Simulation summary

formula; space group; system; experimental value; method; remark; result
orthorhombic CrPd4Pt3; Immm, No. 71; -; -; r²SCAN; -; "second-order elastic constant C11 265 GPa; second-order elastic constant C12 180 GPa; second-order elastic constant C13 185 GPa; second-order elastic constant C22 270 GPa; second-order elastic constant C23 169 GPa; second-order elastic constant C33 266 GPa"
monoclinic Fe2TiO4; P2_1, No. 4; -; Fe2TiO4 (spinel, Fd-3m): saturation moment per atom = 0.0514 μB; r2SCAN+U; -; magnetic moment 0.00 Bohr magnetons per atom
tetragonal LaPt3Sn; I4mm, No. 107; -; -; r²SCAN; -; "width of the energy range where the principal components of Re ε differ in sign 0.00 eV; mean imaginary part of the interband dielectric function from 800 to 2500 nm 36"
AuGaS2; R-3m; Br substituting for S, 7.14% Br; -; HSE; -; "calculated maximum bandgap in the neighbourhood of the Fermi energy 1.566 eV; calculated energy separation between the highest filled and lowest empty states 0.000 eV"
orthorhombic Co6CuAg; Pmm2, No. 25; under 10 GPa; -; MS-B86bl; -; "density of electronic states g(E) within roughly 0.2 eV on either side of the Fermi level 0.699 states/eV per atom; spin polarisation near the Fermi level -58.87 %; maximum spin magnetic moment on a single atom 1.888 Bohr magnetons"
tetragonal Sc5Ni4Ag; P4/mmm, No. 123; -; -; r²SCAN; -; "lightness (L*) 65; a* value 6; CIELAB b* -1; CIELAB chroma C* 6"
tetragonal Ca3Al2O6; I4/mmm, No. 139; Ho atom occupying a Ca lattice site, 2a site (0, 0, 0), most favorable growth conditions for the defect; -; r2SCAN with HSE06 band edges; -; midgap formation energy -0.99 eV
rhombohedral B2Al5P7; R3m, No. 160; -; -; GGA-PBEsol; -; directionally averaged hole effective mass (harmonic mean) 0.357 m_e
Si7C3; I-4m2; neutral Si vacancy (site 3 of 4), 50-atom cell; -; DFT-LDA; -; density of electronic states g(E) within roughly 0.4 eV on either side of the Fermi level 0.086 states/eV per atom
trigonal Ca3Bi2; P-3m1, No. 164; -; -; r2SCAN+rVV10 and r2SCAN; -; "electron–LO-phonon coupling constant α_e 0.907; stabilisation energy of the electron polaron 19 meV; effective mass of the electron polaron 0.69 m_e; Fröhlich α (holes) 0.760; hole polaron binding energy 16 meV; hole effective mass including the polaron correction 0.33 m_e"
rhombohedral CuGePS; R3m, No. 160; electrons in the conduction band; -; r2SCAN+SOC; The undoped crystal's own electrons and holes change the coefficient by 10 μV/K or more up to 10¹⁹ per cm³ at 300 K, up to 10²⁰ at 600 K and up to 10²⁰ at 900 K, and the second set's often at heavier doping and lower temperature too. Those values hang on the gap, and on giving electrons and holes the same relaxation time. r2SCAN usually makes a gap too narrow. HSE06 gives these bands a gap of 0.63 eV; "thermoelectric power (TEP) at 300 K with doping of 1e+18 per cubic centimetre -89 uV/K; thermoelectric power (TEP) at 300 K with doping of 1e+19 per cubic centimetre -146 uV/K; thermoelectric power (TEP) at 300 K with doping of 1e+20 per cubic centimetre -108 uV/K; thermoelectric power (TEP) at 300 K with doping of 1e+21 per cubic centimetre -37 uV/K"
monoclinic NiBi3Te; P2_1/m, No. 11; -; -; r2SCAN+rVV10; -; "principal component of the electric field gradient at the nickel site 1.35 ×10²¹ V/m²; EFG asymmetry parameter η at the Ni site 0.03; magnitude of the Ni quadrupole coupling constant 5.29 MHz; position of the highest-frequency peak in the nickel NQR spectrum 2.65 MHz; principal component of the electric field gradient at the tellurium site -35.4 ×10²¹ V/m²; EFG asymmetry parameter η at the Te site 0.85"
tetragonal Ti3NbFe2; P4/mmm, No. 123; -; -; r2SCAN+rVV10; -; density of electronic states g(E) within roughly 0.2 eV on either side of the Fermi level 0.524 states/eV per atom
Hf2InTe4; P2/m; -; -; optB88-vdW; -; density of electronic states g(E) within roughly 0.4 eV on either side of the Fermi level 0.451 states/eV per atom
C49 ZrSi2 (021) deposited on rhombohedral CaCN2 (01-12); -; -; -; r2SCAN+rVV10; this method failed a lab check: work of separation; work of separation per unit area 0.68 J/m2
tetragonal Y4AsS3; I4/mmm, No. 139; -; -; BEEF-vdW; -; formation energy per atom -1.94 eV/atom
orthorhombic Mn5Rh; Cmmm, No. 65; -; -; r²SCAN; -; "Fermi-level DOS projected onto Mn 3d orbitals (per eV per Mn atom) 0.45; Fermi-level DOS projected onto Rh 4d orbitals (per eV per Rh atom) 0.25"
FeTiTe3; P21/m; -; -; r2SCAN+rVV10; -; "average QTAIM charge of Fe 0.54 e; average QTAIM charge of Ti 1.47 e; average QTAIM charge of Te -0.67 e"
Hf(S0.6295Se0.3705)2; P-3m1, No. 164; statistically disordered mixed crystal; -; HSE; -; calculated bandgap energy 1.56 eV
Li2La2Si3; Cmcm; holes; -; r2SCAN+SOC; The undoped crystal's own electrons and holes change the coefficient by 10 μV/K or more up to 10²⁰ per cm³ at 300 K, up to 10²¹ at 600 K and up to 10²¹ at 900 K, and the second set's often at heavier doping and lower temperature too. Those values, of which some even have their sign reversed, hang on the overlap, and on giving electrons and holes the same relaxation time. r2SCAN can close a real gap. HSE06 gives these bands no gap; "thermoelectric power (TEP) at 900 K with doping of 1e+18 per cubic centimetre -12 uV/K; thermoelectric power (TEP) at 900 K with doping of 1e+19 per cubic centimetre -12 uV/K; thermoelectric power (TEP) at 900 K with doping of 1e+20 per cubic centimetre -8 uV/K; thermoelectric power (TEP) at 900 K with doping of 1e+21 per cubic centimetre 22 uV/K"
IrZnSn4; C2/m; -; -; r²SCAN; -; ρλ product along the least favorable axis 35.6 ×10⁻¹⁶ Ω m²
tetragonal In2GeTe; I-42d, No. 122; under biaxial strain of +0.8% in the (001) plane; -; GGA-PBEsol; -; lowest zone-centre optic mode frequency (negative when imaginary) 37.83 cm-1
hexagonal CsIrO3; P6_3/mmc, No. 194; -; -; r²SCAN; -; "area-weighted mean surface energy from the Wulff construction 0.28 J/m2; surface area fraction of the dominant form on the equilibrium crystal shape 83 %; Wulff shape flatness 1; degree of elongation of the equilibrium particle shape 4.03; E_form (5 nm NP) -1.137 eV/atom"
YPS4; I41/acd; As on S's site, site 32g at 0.09 0.11 0.0, in the growth that favours it most; -; r2SCAN with HSE06 band edges; further charges may be stable; midgap formation energy 1.79 eV